We ran r2SCAN meta-GGA on H9 K1 Mg3 Rb2 in P63/mmc and found that its unit cell volume (Z = 2) is 418.5 Å³. We ran rev-vdW-DF2 on Nb2Te9 in C2/c and found that its volume of the conventional unit cell is 1403 Å³ and its number of formula units Z is 4. When Rb4O8I3Cl in Imm2 is calculated with MACE-MPA-0 (machine-learned potential), the volume of the conventional unit cell (32 atoms) is 738.1 Å³. When Ni2 Ta1 Te2 in Pnma is calculated with r²SCAN+rVV10, the unit cell volume is 395.4 Å³ and the number of formula units Z is 4. When Co1 Ni2 Pt1 in R3m is calculated with DFT (PBE), the conventional cell volume (hexagonal axes) is 148.9 Å³ and the number of formula units Z is 3. When Ni2RhCu3Be4 in P4/mmm is calculated with r2SCAN meta-GGA, the conventional cell volume is 98.50 Å³ and the number of formula units Z is 1. When C1 Fe1 O5 in P1 is calculated with r²SCAN+U+rVV10, the volume of the unit cell is 74.62 Å³, the number of formula units Z is 1 and the volume per atom is 10.66 Å³. When Ti2CdI4 in C2/m is calculated with r2SCAN meta-GGA, the volume of the unit cell (Z = 2) is 496.7 Å³ and the volume per atom is 35.48 Å³.